DFT results

Formula; Space group; Method; Molar heat capacity at constant volume at 50 K [J/(mol K)]; Molar heat capacity at constant volume at 100 K [J/(mol K)]; Molar heat capacity at constant volume at 200 K [J/(mol K)]; Molar heat capacity at constant volume at 298 K [J/(mol K)]; Molar heat capacity at constant volume at 600 K [J/(mol K)]; Molar heat capacity at constant volume at 1000 K [J/(mol K)]; measured
24R-SiC; R3m; r2SCAN meta-GGA; 0.4; 4.2; 16.0; 26.4; 41.4; 46.6; SiC (phase not stated): heat capacity = 26.8 J/(mol K) (ceramic, 298 K, hot-pressed)
Ba2SnBiAs; P21/m; r2SCAN+rVV10; 75.0; 105.5; 119.0; 122.0; 124.0; 124.5; -
MgNi4O8; R-3m; r2SCAN+U; 14; 55; 155; 221; 292; 312; -
Gd2GeO5; Pnma; r2SCAN meta-GGA; 26.4; 68.0; 125.6; 156.0; 185.6; 194.4; -
Rb2Si4O9; P63/m; r2SCAN meta-GGA; 42; 99; 186; 243; 324; 354; Rb2Si4O9 (phase not stated): heat capacity = 64.742 cal/(mol K) (298 K)
ScCoGe; Pnma; r2SCAN meta-GGA; 12.6; 40.2; 62.7; 69.0; 73.2; 74.4; -
Ba2Mn2Sb2O; P63/mmc; r2SCAN+rVV10; 68.6; 121.1; 154.0; 163.8; 171.5; 173.6; -
wurtzite GaN; P63mc; r2SCAN meta-GGA; 3.6; 12.8; 26.2; 35.0; 45.0; 48.0; heat capacity = 36.8 J/(mol K) (wurtzite, 300 K)
clinopyroxene CaNiGe2O6; -; r2SCAN+U; 23; 75; 147; 185; 228; 241; -
BaSe2S; P-421m; r2SCAN+rVV10; 45.2; 72.4; 89.2; 94.4; 98.4; 99.2; -
CrTiWO6; P4_2nm; r2SCAN+U; 15.3; 53.1; 123.3; 163.8; 205.2; 216.9; -
grandidierite (MgAl3SiO6(BO3)); -; r2SCAN meta-GGA; 12; 56; 158; 226; 318; 351; -
CaVTeO6; P-31c; r2SCAN meta-GGA; 22.5; 63.0; 126.9; 164.7; 206.1; 217.8; -
Ba5Te4Se; Immm; r2SCAN+rVV10; 156; 219; 241; 246; 249; 249; -
RbAuF4; I4/mcm; r2SCAN meta-GGA; 52.8; 84.6; 114.6; 129.0; 143.4; 147.6; -
Hf2Se3S; Pmn2_1; r2SCAN+rVV10; 48.0; 97.8; 132.6; 141.6; 147.6; 148.8; -